Simulation summary

We ran MACE-MPA-0 (machine-learned potential) on Ti2MoPt (P4/mmm) and found that its unit-cell volume is 63.03 Å³ and its number of atoms in the cell is 4.
When trigonal ScBN<sub>2</sub> (P3m1, no. 156) is calculated with SevenNet-l3i5 (machine-learned potential), the unit-cell volume (Z = 1) is 40.40 Å³.
When hexagonal Mg<sub>2</sub>RuSn (P6<sub>3</sub>/mmc, no. 194) is calculated with DFT (PBEsol), the unit-cell volume is 152.5 Å³, the number of formula units Z is 2 and the volume per atom is 19.06 Å³.
We ran r2SCAN meta-GGA on trigonal SrCa<sub>3</sub>Ga<sub>2</sub>Si<sub>6</sub> (P3m1, no. 156) and found that its unit-cell volume is 259.2 Å³ and its number of formula units Z is 1.
When monoclinic LiSrBO<sub>3</sub> (P2<sub>1</sub>/c, no. 14) is calculated with vdW-DF3-opt2, the unit-cell volume (24 atoms) is 279.6 Å³.
We ran DFT (PBEsol) on monoclinic W<sub>7</sub>Ir (C2/m, no. 12) and found that its unit-cell volume is 248.4 Å³ and its number of atoms in the cell is 16.
We ran r2SCAN meta-GGA on ScLuTa2O8 (P2) and found that its unit-cell volume (12 atoms) is 145.5 Å³ and its volume per atom is 12.12 Å³.
When rhombohedral Ni<sub>3</sub>CdO<sub>7</sub> (R-3, no. 148) is calculated with GAM, the unit-cell volume (hexagonal axes) is 803.4 Å³ and the number of formula units Z is 6.
When monoclinic Cd<sub>3</sub>BeS<sub>2</sub>Te<sub>2</sub> (Pm, no. 6) is calculated with PET-OMAD-S+D3(BJ) (machine-learned potential), the unit-cell volume is 202.1 Å³, the number of atoms in the cell is 8 and the volume per atom is 25.27 Å³.
We ran rigid-ion Morse (force field) on α-PbO2-type SnO2 (Pbcn) and found that its unit-cell volume is 142.2 Å³ and its number of atoms in the cell is 12.
We ran DFT (PBEsol) on cubic ScAgZnAl (F-43m, no. 216) and found that its unit-cell volume is 265.3 Å³ and its number of formula units Z is 4.
We ran PET-OMat-S (machine-learned potential) on Nb5VCN5 (P3m1) and found that its unit-cell volume (Z = 1) is 130.0 Å³ and its volume per atom is 10.83 Å³.
We ran r2SCAN meta-GGA on tetragonal SMoO<sub>6</sub> (P42<sub>1</sub>2, no. 90) and found that its unit-cell volume is 213.3 Å³ and its number of formula units Z is 2.
We ran rev-vdW-DF2 on monoclinic TaSnPt<sub>2</sub>S<sub>8</sub> (P2/m, no. 10) and found that its unit-cell volume (12 atoms) is 242.5 Å³.
When hexagonal Sc<sub>4</sub>SnC<sub>2</sub>Se (P-6m2, no. 187) is calculated with optPBE-vdW, the unit-cell volume (8 atoms) is 141.0 Å³.
When cubic Os<sub>2</sub>HfSi (Fm-3m, no. 225) is calculated with r2SCAN meta-GGA, the unit-cell volume (16 atoms) is 237.3 Å³.
We ran r2SCAN+SOC on SrPt2ZnGa (I-4m2) and found that its unit-cell volume (Z = 2) is 198.0 Å³.
We ran r2SCAN meta-GGA on orthorhombic Sc<sub>4</sub>ZnS<sub>2</sub> (Cmcm, no. 63) and found that its unit-cell volume is 548.0 Å³, its number of formula units Z is 4 and its volume per atom is 19.57 Å³.
When monoclinic As<sub>2</sub>Se<sub>3</sub> (C2/m, no. 12) is calculated with r2SCAN+rVV10, the unit-cell volume is 483.6 Å³ and the number of formula units Z is 4.
We ran DFT (PBEsol) on CaAl2Sb (P4/mmm) and found that its unit-cell volume is 87.72 Å³ and its number of atoms in the cell is 4.
When Ca2Zr2N5 (P4/mmm) is calculated with SG4, the unit-cell volume (9 atoms) is 135.2 Å³.
When monoclinic TmGaS<sub>3</sub> (P2<sub>1</sub>/m, no. 11) is calculated with HSE06+D3, the unit-cell volume (Z = 2) is 233.9 Å³.
When monoclinic SbTeSe<sub>4</sub> (C2/c, no. 15) is calculated with rev-vdW-DF2, the unit-cell volume is 1289 Å³, the number of formula units Z is 8 and the volume per atom is 26.85 Å³.
We ran rigid-ion Morse (force field) on monoclinic ordered Zr<sub>0.25</sub>Ti<sub>0.75</sub>O<sub>2</sub> (C2/m, no. 12) and found that its unit-cell volume is 264.5 Å³ and its number of atoms in the cell is 24.